Computed values

Crystal & Space group & Theory & Unit cell volume (14 atoms) [Å³] \\
\hline
Nd$_{4}$CS$_{2}$ & Cmmm, #65 & r²SCAN+rVV10 & 359.2 \\